HSE06 predicts that K3PmDy2O6 (space group C2/m) (remark: 4f levels left out) has a calculated Eg (direct) of 5.50 eV.
vdW-DF3-opt2 gives LiOH (space group P4/nmm, tetragonal) a calculated Eg (direct) of 4.13 eV.
HSE06 gives C8H10CuN8O6 (space group P-1) a calculated Eg (direct) of 3.29 eV.
HSE06 predicts that NiNbO₄ (space group P2/c, monoclinic) has a calculated Eg (direct) of 1.80 eV.